Simulation summary

HSE gives Li24MnO13(O2) in P-1, #2 a total magnetic moment of 0.00 μB/formula unit.

r²SCAN+rVV10 predicts that LiCrSn2Se6 in C2/m, #12 has a total magnetic moment of 0.00 μB/formula unit.

r²SCAN gives V3Rh4Cu in Pmma, #51 a total magnetic moment of 0.00 μB/formula unit.

r²SCAN+U gives TlMnZrF7 in Cmcm, #63 a total magnetic moment of 0.00 μB/formula unit.

r²SCAN+rVV10 gives Cr2TcO6 in P42/mnm a total magnetic moment of 7.00 μB/formula unit.

GGA-PBEsol predicts that Cu2Mn2TeO6 in C2/m, #12 (remark: not the ground state) has a total magnetic moment of 8.00 μB/formula unit.

r²SCAN predicts that MnPdGa4 in I4/mmm has a total magnetic moment of 0.00 μB/formula unit.

TASK gives SRO in Imma, #74 a total magnetic moment of 2.01 μB/formula unit.

r²SCAN+rVV10 gives CdAs4 in P2_1/c, #14 a total magnetic moment of 0.00 μB/formula unit.

r²SCAN predicts that Sc8B8N3Cl in P3m1, #156 has a total magnetic moment of 0.00 μB/formula unit.

r²SCAN+rVV10 gives Sn3O4F4 in C2/c, #15 a total magnetic moment of 0.00 μB/formula unit.

r²SCAN+U predicts that Y7GeVW7O32 in P1, #1 (remark: the magnetic order is undecided) has a total magnetic moment of 8.00 μB/formula unit.

r²SCAN gives Y3IrSn2 in Pnma a total magnetic moment of 0.21 μB/formula unit.

r²SCAN predicts that YSc2Ru in Cmcm, #63 has a total magnetic moment of 0.57 μB/formula unit.

r²SCAN+rVV10 predicts that Bi3Se2 in R-3m, #166 has a total magnetic moment of 0.00 μB/formula unit.

r²SCAN gives Y2Rh3Si5 in C2/c, #15 a total magnetic moment of 0.00 μB/formula unit.